Computed values

Ge2PBr [Pmn21], sheet, 1 layer by rev-vdW-DF2 → energy of cleavage 0.28 J/m^2